ferroelectric orthorhombic HfO2(100) on α-W(100) by r2SCAN+rVV10 (remark: this method missed its lab check) → static relative permittivity of the film normal to the interface 18.5